compound; space group; method; result
SrIr₄P₃; P4/mmm; DFT (r2SCAN); "electric field gradient (EFG) Vzz at strontium nuclei -4.09 ×10²¹ V/m²; electric field gradient asymmetry η at the strontium nucleus 0.00; magnitude of CQ(Sr) 30.2 MHz; highest Sr NQR frequency 5.03 MHz"
SbICl₈; P4₁; r2SCAN+rVV10; "electric field gradient (EFG) Vzz at antimony nuclei -6.74 ×10²¹ V/m²; electric field gradient asymmetry η at the antimony nucleus 0.42; magnitude of CQ(Sb) 88.5 MHz; highest Sb NQR frequency 25.7 MHz; electric field gradient (EFG) Vzz at iodine nuclei -174 ×10²¹ V/m²; electric field gradient asymmetry η at the iodine nucleus 0.10"
C₂H₉N₄O₅P; P1̄; r2SCAN+rVV10; "electric field gradient (EFG) Vzz at phosphorus nuclei -3.53 ×10²¹ V/m²; electric field gradient asymmetry η at the phosphorus nucleus 0.58"
MnSc₂CrO₆; P2₁/c; r2SCAN+U; "electric field gradient (EFG) Vzz at chromium nuclei 1.89 ×10²¹ V/m²; electric field gradient asymmetry η at the chromium nucleus 0.70; magnitude of CQ(Cr) 6.86 MHz; highest Cr NQR frequency 3.70 MHz; electric field gradient (EFG) Vzz at manganese nuclei 1.32 ×10²¹ V/m²; electric field gradient asymmetry η at the manganese nucleus 0.35"
Ba2Ga3Al; Cm; DFT (r2SCAN); "electric field gradient (EFG) Vzz at aluminum nuclei 0.43 ×10²¹ V/m²; electric field gradient asymmetry η at the aluminum nucleus 0.80; magnitude of CQ(Al) 1.54 MHz; highest Al NQR frequency 0.420 MHz"
KSmS₂; R3̄m; r2SCAN+rVV10; "electric field gradient (EFG) Vzz at potassium nuclei -1.53 ×10²¹ V/m²; electric field gradient asymmetry η at the potassium nucleus 0.00; magnitude of CQ(K) 2.23 MHz; highest K NQR frequency 1.11 MHz; electric field gradient (EFG) Vzz at sulfur nuclei 0.05 ×10²¹ V/m²; electric field gradient asymmetry η at the sulfur nucleus 0.00"
Y₇C₂NI₁₂; P1̄; r2SCAN+rVV10; "electric field gradient (EFG) Vzz at nitrogen nuclei 1.04 ×10²¹ V/m²; electric field gradient asymmetry η at the nitrogen nucleus 0.14; magnitude of CQ(N) 0.512 MHz; highest N NQR frequency 0.402 MHz"
Rb₂AuTaSe₄; Fddd; r2SCAN+rVV10; "electric field gradient (EFG) Vzz at rubidium nuclei 0.94 ×10²¹ V/m²; electric field gradient asymmetry η at the rubidium nucleus 0.07; magnitude of CQ(Rb) 3.04 MHz; highest Rb NQR frequency 1.52 MHz; electric field gradient (EFG) Vzz at tantalum nuclei 3.41 ×10²¹ V/m²"
FrNaHgSe2; Cmme; r2SCAN+rVV10; "electric field gradient (EFG) Vzz at francium nuclei -3.38 ×10²¹ V/m²; electric field gradient asymmetry η at the francium nucleus 0.28; electric field gradient (EFG) Vzz at sodium nuclei -0.31 ×10²¹ V/m²; electric field gradient asymmetry η at the sodium nucleus 0.90; magnitude of CQ(Na) 0.777 MHz; highest Na NQR frequency 0.438 MHz"
geikielite (MgTiO₃); R3̄; DFT (r2SCAN); "electric field gradient (EFG) Vzz at magnesium nuclei 0.34 ×10²¹ V/m²; electric field gradient asymmetry η at the magnesium nucleus 0.00; magnitude of CQ(Mg) 1.65 MHz; highest Mg NQR frequency 0.495 MHz; electric field gradient (EFG) Vzz at titanium nuclei 2.98 ×10²¹ V/m²; electric field gradient asymmetry η at the titanium nucleus 0.00"
NiSnSb; Pmn21; DFT (r2SCAN); "electric field gradient (EFG) Vzz at antimony nuclei -12.8 ×10²¹ V/m²; electric field gradient asymmetry η at the antimony nucleus 0.36; magnitude of CQ(Sb) 168 MHz; highest Sb NQR frequency 49.3 MHz"
Na₂Ca₃Br₆Cl₂; R3̄m; r2SCAN+rVV10; "electric field gradient (EFG) Vzz at chlorine nuclei -1.25 ×10²¹ V/m²; electric field gradient asymmetry η at the chlorine nucleus 0.00; magnitude of CQ(Cl) 2.48 MHz; highest Cl NQR frequency 1.24 MHz"
CaBi₂RuO₈; P2/m; DFT (r2SCAN); "electric field gradient (EFG) Vzz at calcium nuclei 4.76 ×10²¹ V/m²; electric field gradient asymmetry η at the calcium nucleus 0.27; magnitude of CQ(Ca) 4.69 MHz; highest Ca NQR frequency 0.998 MHz; electric field gradient (EFG) Vzz at bismuth nuclei 19.8 ×10²¹ V/m²"
Co₂Ta₉Se₆; P6̄2m; DFT (r2SCAN); "electric field gradient (EFG) Vzz at cobalt nuclei 0.52 ×10²¹ V/m²; electric field gradient asymmetry η at the cobalt nucleus 0.00; magnitude of CQ(Co) 5.24 MHz; highest Co NQR frequency 1.12 MHz"
LaRh₃Zn₂; P6/mmm; DFT (r2SCAN); "electric field gradient (EFG) Vzz at lanthanum nuclei 5.78 ×10²¹ V/m²; electric field gradient asymmetry η at the lanthanum nucleus 0.00; magnitude of CQ(La) 28.8 MHz; highest La NQR frequency 6.17 MHz; electric field gradient (EFG) Vzz at rhodium nuclei -9.12 ×10²¹ V/m²; electric field gradient asymmetry η at the rhodium nucleus 0.81"
LaZnAsSe; R3̄m; r2SCAN+rVV10; "electric field gradient (EFG) Vzz at selenium nuclei 4.82 ×10²¹ V/m²; electric field gradient asymmetry η at the selenium nucleus 0.00"
Ca₃Ga₂O₆; I4/mmm; DFT (r2SCAN); "electric field gradient (EFG) Vzz at gallium nuclei 2.63 ×10²¹ V/m²; electric field gradient asymmetry η at the gallium nucleus 0.00; magnitude of CQ(Ga) 10.9 MHz; highest Ga NQR frequency 5.43 MHz"
RbIn5S8; C2/m; DFT (r2SCAN); "electric field gradient (EFG) Vzz at rubidium nuclei -3.39 ×10²¹ V/m²; electric field gradient asymmetry η at the rubidium nucleus 0.44; magnitude of CQ(Rb) 10.9 MHz; highest Rb NQR frequency 5.64 MHz"
MgAl; Cmcm; DFT (r2SCAN); "electric field gradient (EFG) Vzz at magnesium nuclei -0.22 ×10²¹ V/m²; electric field gradient asymmetry η at the magnesium nucleus 0.25; magnitude of CQ(Mg) 1.08 MHz; highest Mg NQR frequency 0.320 MHz; electric field gradient (EFG) Vzz at aluminum nuclei 1.35 ×10²¹ V/m²; electric field gradient asymmetry η at the aluminum nucleus 0.32"
monoclinic Rb₂KScF₆; -; DFT (r2SCAN); "electric field gradient (EFG) Vzz at rubidium nuclei -2.14 ×10²¹ V/m²; electric field gradient asymmetry η at the rubidium nucleus 0.65; magnitude of CQ(Rb) 6.92 MHz; highest Rb NQR frequency 3.69 MHz; electric field gradient (EFG) Vzz at potassium nuclei 0.29 ×10²¹ V/m²; electric field gradient asymmetry η at the potassium nucleus 0.28"
Sc4MgHf; P4/mmm; DFT (r2SCAN); "electric field gradient (EFG) Vzz at magnesium nuclei -0.56 ×10²¹ V/m²; electric field gradient asymmetry η at the magnesium nucleus 0.00; magnitude of CQ(Mg) 2.71 MHz; highest Mg NQR frequency 0.814 MHz; electric field gradient (EFG) Vzz at hafnium nuclei 11.1 ×10²¹ V/m²; electric field gradient asymmetry η at the hafnium nucleus 0.00"
BaSrSeF₂; P4mm; r2SCAN+rVV10; "electric field gradient (EFG) Vzz at barium nuclei 11.8 ×10²¹ V/m²; electric field gradient asymmetry η at the barium nucleus 0.00; magnitude of CQ(Ba) 67.6 MHz; highest Ba NQR frequency 33.8 MHz; electric field gradient (EFG) Vzz at strontium nuclei 1.77 ×10²¹ V/m²; electric field gradient asymmetry η at the strontium nucleus 0.00"
W6Ni6C; Fd-3m; DFT (r2SCAN); "electric field gradient (EFG) Vzz at tungsten nuclei 7.84 ×10²¹ V/m²; electric field gradient asymmetry η at the tungsten nucleus 0.88; electric field gradient (EFG) Vzz at carbon nuclei 0.00 ×10²¹ V/m²"
Ca₃AuO; Pm3̄m; DFT (r2SCAN); "electric field gradient (EFG) Vzz at calcium nuclei -4.28 ×10²¹ V/m²; electric field gradient asymmetry η at the calcium nucleus 0.00; magnitude of CQ(Ca) 4.22 MHz; highest Ca NQR frequency 0.904 MHz; electric field gradient (EFG) Vzz at gold nuclei 0.00 ×10²¹ V/m²; electric field gradient (EFG) Vzz at oxygen nuclei 0.00 ×10²¹ V/m²"
ErCu2Si2; I4/mmm; DFT (r2SCAN); "electric field gradient (EFG) Vzz at copper nuclei -1.31 ×10²¹ V/m²; electric field gradient asymmetry η at the copper nucleus 0.00; magnitude of CQ(Cu) 6.95 MHz; highest Cu NQR frequency 3.48 MHz; electric field gradient (EFG) Vzz at silicon nuclei 0.98 ×10²¹ V/m²; electric field gradient asymmetry η at the silicon nucleus 0.00"
La₂Zn₂Si₃; Cmcm; DFT (r2SCAN); "electric field gradient (EFG) Vzz at zinc nuclei 2.11 ×10²¹ V/m²; electric field gradient asymmetry η at the zinc nucleus 0.78; magnitude of CQ(Zn) 6.22 MHz; highest Zn NQR frequency 1.70 MHz"
AgCu3S3; R-3; DFT (r2SCAN); "electric field gradient (EFG) Vzz at sulfur nuclei -3.21 ×10²¹ V/m²; electric field gradient asymmetry η at the sulfur nucleus 0.40; magnitude of CQ(S) 5.39 MHz; highest S NQR frequency 2.77 MHz"
EuAuAl₆; P4/mmm; DFT (r2SCAN); "electric field gradient (EFG) Vzz at europium nuclei 6.76 ×10²¹ V/m²; electric field gradient asymmetry η at the europium nucleus 0.00; magnitude of CQ(Eu) 148 MHz; highest Eu NQR frequency 44.3 MHz"
Cs₃PaPu₃Se₈; R3̄m; r2SCAN+rVV10; "electric field gradient (EFG) Vzz at cesium nuclei -11.9 ×10²¹ V/m²; electric field gradient asymmetry η at the cesium nucleus 0.45; magnitude of CQ(Cs) 0.985 MHz; highest Cs NQR frequency 0.207 MHz"
RhIn₆Ge₂; P6̄2m; DFT (r2SCAN); "electric field gradient (EFG) Vzz at rhodium nuclei 3.32 ×10²¹ V/m²; electric field gradient asymmetry η at the rhodium nucleus 0.00; electric field gradient (EFG) Vzz at germanium nuclei 3.00 ×10²¹ V/m²; electric field gradient asymmetry η at the germanium nucleus 0.00; magnitude of CQ(Ge) 14.2 MHz; highest Ge NQR frequency 2.37 MHz"
CuTi₃V₂(PO₄)₆; P1; r2SCAN+U; "electric field gradient (EFG) Vzz at copper nuclei 27.4 ×10²¹ V/m²; electric field gradient asymmetry η at the copper nucleus 0.05; magnitude of CQ(Cu) 146 MHz; highest Cu NQR frequency 72.8 MHz"
YNiSiN; P4/nmm; DFT (r2SCAN); "electric field gradient (EFG) Vzz at silicon nuclei -1.54 ×10²¹ V/m²; electric field gradient asymmetry η at the silicon nucleus 0.00; electric field gradient (EFG) Vzz at nitrogen nuclei -1.14 ×10²¹ V/m²; electric field gradient asymmetry η at the nitrogen nucleus 0.00; magnitude of CQ(N) 0.562 MHz; highest N NQR frequency 0.421 MHz"